## FeWN2 [P63/mmc]
r²SCAN results
density: 11.3 g/cm³

## RbCa(CO3)F [P-62m]
r²SCAN results
powder d: 0.82 pm/V
largest d with pump and harmonic polarised alike: 1.18 pm/V
Miller ratio: 0.339 pm/V

## Ag2GeS3 [Cmc21]
r2SCAN+rVV10 results
net magnetic moment: 0.0 μB/atom

## Sc4Zr5S9 [P-6m2], (10-10) surface
r2SCAN+rVV10 results
surface energy: 1.5 J/m2

## BaFeN2 [C2/c]
r²SCAN results
rms displacement at 298 K (N, a): 0.101 Å
rms displacement at 298 K (N, b): 0.114 Å
rms displacement at 298 K (N, c): 0.098 Å

## ordered Sr3Ga0.5Al0.5 [I4/mmm]
r²SCAN results
field gradient's asymmetry (Ga): 0.00
field gradient's asymmetry (Al): 0.00

## C22H22O4 [P-1]
r2SCAN+rVV10 results
elastic constant (C11): 15.6 GPa
elastic constant (C12): 10.8 GPa
elastic constant (C13): 6.8 GPa
elastic constant (C22): 15.1 GPa
elastic constant (C23): 6.8 GPa
elastic constant (C33): 60.2 GPa

## CrFeRh [I4mm]
r²SCAN results
field gradient Vzz (Rh): 1.21 ×10²¹ V/m²
field gradient's asymmetry (Rh): 0.04

## Ba2CuO2Br [R-3m], conduction electrons
HSE06+SOC results
Seebeck coefficient at 600 K (doping 1e+18 per cm³): -689 μV/K
Seebeck coefficient at 600 K (doping 1e+19 per cm³): -490 μV/K
Seebeck coefficient at 600 K (doping 1e+20 per cm³): -295 μV/K
Seebeck coefficient at 600 K (doping 1e+21 per cm³): -118 μV/K

## Ba2ZrS4(001)/cubic C(110) interface, coincidence cell 2
r2SCAN+rVV10 results
shortest distance across: 1.87 Å

## GdBi3O4Br4 [P4mm]
r2SCAN+rVV10 shifted to the HSE06 gap results
refractive index at long wavelengths: 2.36
electronic permittivity: 5.56
refractive index at 589 nm: 2.46
birefringence at long wavelengths: 0.169
birefringence at 589 nm: 0.193
Abbe number: 18

## LaTiAs2 [R-3m]
r²SCAN results
volume: 23 Å³/atom

## BaMg2V2O8 [I41/acd]
r²SCAN results
electronic permittivity: 3.63
ionic permittivity: 8.42
refractive index: 1.90
birefringence: 0.049
reflectance below the gap: 0.097
electronic polarisability: 18.2 Å³ per formula unit

## HfPdNiAl [P-3m1]
r²SCAN results
lattice constant a: 4.150 Å
lattice constant c: 8.310 Å
density: 9.931 g/cm³
mean distance to the nearest neighbour: 2.524 Å
shortest distance from Pd to another atom: 2.522 Å

## Ba2ScO3F [I4mm], chlorine atom occupying an oxygen lattice site (Cl_O), Wyckoff position 2a (0, 0, 0.48)
HSE06 results
remark: further charges may be stable
transition level above valence band (+1/0): 5.01 eV
transition level below conduction band (+1/0): 0.02 eV

## Sc2CoNiIn4 [Amm2]
r²SCAN results
largest spin moment within a sphere: 1.00 μB

## Ag5BiS6 [C2/m]
r²SCAN results
states at the Fermi level per eV per atom of its element (Ag 4d): 0.26
states at the Fermi level per eV per atom of its element (Bi 6s): 0.039
states at the Fermi level per eV per atom of its element (Bi 6p): 0.17
states at the Fermi level per eV per atom of its element (S 3p): 0.58

## K2Cd2(SO4)3 [P212121]
r2SCAN shifted to the HSE06 gap results
onset of direct absorption at 1 per μm: 6.69 eV
calculated onset above band gap: 0.78 eV
onset of direct absorption at 10 per μm: 7.54 eV
direct absorption at 589 nm: 0.00 per μm
efficiency of an ideal solar cell 0.5 μm thick by direct absorption: 0.0 %

## HfZr2N [Cmc21]
r²SCAN results
bulk modulus: 139 GPa

## YAlF6 [Fm-3m], (001)-plane biaxial strain: +3%
revTPSS results
calculated smallest direct gap: 7.478 eV

## Ca2MoN3 [C2/c]
HSE06 results
calculated band gap: 0.0 eV

## trigonal BaSi2 [P-3m1], shear strain of +5.4% between the [0001] and [1-100] directions
PBEsol results
density of states within about 0.2 eV of the Fermi level: 0.385 states/eV per atom
mean Fermi velocity: 5.714 10⁵ m/s
Drude plasma energy (mean over directions): 4.120 eV
resistivity times mean free path, ρλ (mean over directions): 20.01 10⁻¹⁶ Ω m²
energy relative to the unstrained cell: 11.54 meV/atom
shear stress: 2.786 GPa

## C14 TiMn2, (21-30) face
r²SCAN results
work function: 3.8 eV

## Sr3Bi2 [R-3c], (10-11) surface, 10.4 Å film
PBEsol results
calculated band gap: 0.6 eV